Calculated properties

At the r2SCAN meta-GGA level, GaCaSrGeN (P2₁/m, monoclinic) (at T = 300 K) shows a median velocity of phonons carrying heat along the best-conducting direction of 1.8 km/s and a median lifetime of heat-carrying phonons along the direction of highest thermal conductivity of 9.7 ps.
At the r2SCAN meta-GGA level, CuMnSe2 (P-4m2) shows a Mn quadrupolar coupling constant CQ (absolute value) of 0.692 MHz, a highest-frequency Mn NQR line of 0.208 MHz, an EFG tensor eigenvalue Vzz for Se of -2.16 ×10²¹ V/m² and an EFG asymmetry (Se) of 0.75.
According to r²SCAN+rVV10, ScBiSe₂ (R3̄m, rhombohedral) has an atomic volume of 27.3 Å3/atom.
At the r2SCAN meta-GGA level, Ni₄Sr₂GeSb₃ (P4̄m2, tetragonal) shows an EFG tensor eigenvalue Vzz for Sr of 1.14 ×10²¹ V/m², an EFG asymmetry (Sr) of 0.62, a Sr quadrupolar coupling constant CQ (absolute value) of 8.44 MHz, a highest-frequency Sr NQR line of 1.36 MHz, an EFG tensor eigenvalue Vzz for Ge of -11.1 ×10²¹ V/m² and an EFG asymmetry (Ge) of 0.00.